A nitrogen dopant on a tellurium site in Be$_{5}$Te$_{3}$Se$_{2}$ (No. 119) (2c site (0, 0.5, 0.25), most favorable growth conditions for this defect) was studied in r2SCAN with HSE06 band edges, where its formation energy with Fermi level at valence band top (charge 0) equals 2.56 eV and its formation energy with Fermi level at valence band top (charge -1) equals 2.67 eV.